{"compound": "Mg2STe", "space_group": "P3m1", "method": "SCAN+rVV10", "unit-cell volume [Å³]": 109.8, "number of atoms in the cell": 4}
{"compound": "2H-MoTe2", "space_group": "P63/mmc", "method": "r2SCAN+rVV10", "unit-cell volume (Z = 2) [Å³]": 154.1}
{"compound": "CrRhAl5", "space_group": "P4/mmm", "method": "DFT (r2SCAN)", "unit-cell volume [Å³]": 110.0, "number of formula units Z": 1, "volume per atom [Å³]": 15.71}
{"compound": "CoNi", "space_group": "Pm-3m", "method": "optB86b-vdW", "unit-cell volume [Å³]": 21.49, "number of atoms in the cell": 2}
{"compound": "TiBr2Cl", "space_group": "Ama2", "method": "rVV10", "unit-cell volume [Å³]": 426.6, "number of atoms in the cell": 16}
{"compound": "ZrTi2Ga", "space_group": "P4/mmm", "method": "DFT (r2SCAN)", "unit-cell volume [Å³]": 71.64, "number of atoms in the cell": 4, "volume per atom [Å³]": 17.91}
{"compound": "Li1 Rb1 S4 Y2", "space_group": "R-3m, #166", "method": "r2SCAN+rVV10", "unit-cell volume (hexagonal axes) [Å³]": 563.3, "number of formula units Z": 3, "volume per atom [Å³]": 23.47}
{"compound": "Ir1 Mg1 Sb1", "space_group": "F-43m, #216", "method": "DFT (r2SCAN)", "unit-cell volume [Å³]": 240.4, "number of formula units Z": 4}